First-principles data

When interstitial H in LaVO4 (P21/c) is calculated with DD-RSH-CAM, the trap level E$_t$ − E$_v$ (+1/0) is 3.72 eV and the trap depth E$_c$ − E$_t$ (+1/0) is 2.97 eV.
When an oxygen vacancy in rock-salt magnesium oxide is calculated with DFT (r2SCAN), the trap level E$_t$ − E$_v$ (+2/+1) is 1.76 eV and the trap level E$_t$ − E$_v$ (+1/0) is 3.08 eV.
When a boron vacancy in CaB$_4$S$_7$ (Pmn2$_1$, No. 31) (Wyckoff site 4b, x = 0.25, y = 0.17, z = 0.39) is calculated with r²SCAN with HSE06 band edges (remark: further charges may be stable), the trap level E$_t$ − E$_v$ (-1/-2) is 1.71 eV, the trap depth E$_c$ − E$_t$ (-1/-2) is 2.07 eV, the trap level E$_t$ − E$_v$ (-2/-3) is 1.87 eV and the trap depth E$_c$ − E$_t$ (-2/-3) is 1.90 eV.
We ran r²SCAN with HSE06 band edges on a native oxygen interstitial in Mg$_3$ZnO$_4$ (Cmmm, No. 65) and found that its trap level E$_t$ − E$_v$ (0/-2) is 4.39 eV and its trap depth E$_c$ − E$_t$ (0/-2) is 0.90 eV.
When Rh on La's site in LaRhO3 (Pnma) is calculated with hybrid DFT (HSE06), the trap level E$_t$ − E$_v$ (0/-1) is 1.42 eV and the trap depth E$_c$ − E$_t$ (0/-1) is 0.71 eV.
We ran hybrid DFT (HSE06) on a substitutional nitrogen impurity at the oxygen site in trirutile zinc antimonate (crystallographic site 4f, (x, y, z) = (0.31, 0.31, 0)) and found that its trap level E$_t$ − E$_v$ (+3/+2) is 0.35 eV, its trap depth E$_c$ − E$_t$ (+3/+2) is 2.41 eV, its trap level E$_t$ − E$_v$ (0/-1) is 2.40 eV and its trap depth E$_c$ − E$_t$ (0/-1) is 0.37 eV.
We ran r²SCAN with HSE06 band edges on a substitutional zirconium impurity at the yttrium site in Y$_2$Mo$_4$O$_{15}$ (P2$_1$/c, No. 14) (remark: further charges may be stable) and found that its trap level E$_t$ − E$_v$ (+1/0) is 3.61 eV and its trap depth E$_c$ − E$_t$ (+1/0) is 1.19 eV.
When a fluorine-on-selenium antisite defect in BaAgSeF (P4/nmm, No. 129) is calculated with r²SCAN with HSE06 band edges (remark: further charges may be stable), the trap level E$_t$ − E$_v$ (+1/-1) is 1.18 eV and the trap depth E$_c$ − E$_t$ (+1/-1) is 1.09 eV.